| formula | space group | system | method | median free path (heat carriers) [nm] | median speed (heat carriers) [km/s] | median lifetime (heat carriers) [ps] |
|---|---|---|---|---|---|---|
| Ba2AlNbO6 (barium aluminum niobate) | Fm-3m | 300 K | DFT (r2SCAN) | 43 | 3.6 | 10 |
| MnAsS4 | C2/m | at 300 K | r2SCAN+rVV10 | 57 | 3.6 | 13 |
| TaW7 intermetallic | Im-3m | 600 K | DFT (r2SCAN) | 70 | 2.4 | 29 |
| RbMgP | P4/nmm | at 300 K | r2SCAN+rVV10 | 42 | 2.4 | 15 |
| Cu2(AsO4)Cl | P2_1/m | 600 K | DFT (r2SCAN) | 8.8 | 2.5 | 3.3 |
| aeschynite-type YCrWO6 | - | 600 K | r2SCAN+U | 28 | 3.3 | 7.2 |
| PbV2O6 (lead metavanadate) | C2/m | 300 K | r2SCAN+rVV10 | 4.6 | 2.2 | 3.4 |
| BiBO3 (bismuth orthoborate) | P2_1/c | 600 K | DFT (r2SCAN) | 4.3 | 1.9 | 2.4 |
| La2ScTaO7 (lanthanum scandium tantalum oxide) | Imma | 300 K | DFT (r2SCAN) | 6.8 | 2.6 | 2.6 |
| Ti5Al2C3 MAX phase | - | 300 K | DFT (r2SCAN) | 45 | 3.4 | 12 |
| RbScO2 | P63/mmc | at 300 K | DFT (r2SCAN) | 17 | 3.4 | 6.9 |
| MnGa4O8 (manganese gallium oxide) | C2/m | 600 K | r2SCAN+U | 27 | 3.7 | 6.7 |
| DySCl | P21/c | at 600 K | DFT (r2SCAN) | 7.5 | 2.1 | 3.6 |
| GdTa3O9 | C2/m | at 300 K | DFT (r2SCAN) | 27 | 2.8 | 8.6 |
| Li2TeO4 (lithium tellurate) | P4_122 | 300 K | DFT (r2SCAN) | 46 | 2.8 | 13 |
| BaCaFeF7 (barium calcium iron fluoride) | P2/c | 300 K | r2SCAN+U | 3.5 | 1.9 | 1.8 |
| Gd2O3 (gadolinia) | R-3c | 300 K | DFT (r2SCAN) | 87 | 2.6 | 29 |
| AlSiSe3 | P-31m | at 300 K | r2SCAN+rVV10 | 57 | 3.0 | 16 |
| Sn(NH2)2F2 | C2/m | 300 K | r2SCAN+rVV10 | 21 | 4.1 | 5.5 |
| CuGaSeS | Cc | at 600 K | DFT (r2SCAN) | 68 | 2.5 | 27 |
| CuSO4 (copper(II) sulfate) | C2/c | 600 K | DFT (r2SCAN) | 11 | 2.9 | 3.8 |
| ordered Ge0.5Si0.5O2 | I-4 | 300 K | DFT (r2SCAN) | 21 | 3.8 | 5.3 |
| CuCoSnS4 (copper cobalt tin sulfide) | Imma | 600 K | DFT (r2SCAN) | 57 | 2.9 | 17 |
| Sr4PtO6 (strontium platinum oxide) | R-3c | 600 K | DFT (r2SCAN) | 9.6 | 2.6 | 3.2 |
| BaYbSi4N7 | P63mc | at 600 K | DFT (r2SCAN) | 61 | 3.8 | 12 |
| spinel ZnCr2Se4 | - | 600 K | DFT (r2SCAN) | 56 | 2.5 | 18 |
| CsAgO (cesium silver oxide) | I4/mmm | 300 K | r2SCAN+rVV10 | 17 | 1.3 | 12 |
| ZnGeAsP | I2_12_12_1 | 600 K | DFT (r2SCAN) | 130 | 2.8 | 36 |
| MgNiPt2O6 | Cmmm | at 600 K | r2SCAN+U | 52 | 3.4 | 14 |
| FeB-type zirconium monogermanide | - | 300 K | DFT (r2SCAN) | 33 | 2.6 | 12 |
| CaCrB3O7 | Cmme | at 300 K | r2SCAN+U | 24 | 5.0 | 4.7 |
| Ti3O3N2 | Cmc21 | at 600 K | DFT (r2SCAN) | 21 | 4.1 | 3.8 |